Calculated properties

Q: What does DFT (PBEsol) give for TaNbO₃F₃ (R3m, No. 160)?
A: The total magnetization is 0.00 μB per formula unit.

Task: estimate the r2SCAN meta-GGA result for SrTh₃Au₂ (P4/mmm, No. 123).
Answer: total magnetization 0.00 μB per formula unit